* Ca4SeTe3 (R3m): HISS electron band mass 0.31 m_0
* La2Au17 (R-3m): r²SCAN n(La 5d) per atom summed over filled states 1.9, occupied La 5d band center relative to the Fermi level -3.47 eV, n(La 4f) per atom summed over filled states 0.2, occupied La 4f band center relative to the Fermi level -2.58 eV, n(Au 5d) per atom summed over filled states 9.7, occupied Au 5d band center relative to the Fermi level -4.49 eV
* K3TlBr6 (P21/c): r2SCAN+rVV10 shifted to the HSE06 gap refractive index in the long-wavelength limit 1.84, ε_inf 3.39, n at 589 nm 1.93, long-wavelength Δn 0.010, optical anisotropy Δn (589 nm) 0.019, Abbe no. 10
* Hf3ZrO8 (I-42m), neutral O vacancy (V(O)), site 8i at 0.25 0.25 0.1, O-rich: r²SCAN (remark: Another defect let the crystal relax to a form that is 22 meV per atom lower, so the crystal is unstable at 0 K, and these numbers are for the undistorted form) E_f (unrelaxed) 6.58 eV, variation of the total magnetic moment 0.0 μB